DFT results

| Compound | Space group | Functional | Result |
|---|---|---|---|
| lanthanum gallium aluminum oxide (La₂GaAlO₆) | C2/m, #12 | r²SCAN | b-axis hole effective mass 1.3 m_e; m* of holes at 2° from the normal to (100) 1.8 m_e; mh at 2° to [001] 2.2 m_e |
| MnSO3 | P21/c | r2SCAN+U | effective mass of holes at 18° to the a-axis 17 m_e; b-axis hole effective mass 22 m_e; hole effective mass at 18° from the normal to the ab plane 27 m_e |
| sodium barium copper sulfide (NaBa₂Cu₃S₅) | C2/m, #12 | r²SCAN | b-axis hole effective mass 1.1 m_e; hole effective mass along the a axis 1.1 m_e |
| nickel titanium oxide (NiTiO₃) | P1, #1 | r2SCAN+U | [110] hole mass 2.4 m_e; hole effective mass at 4° from [11̄0] 46 m_e |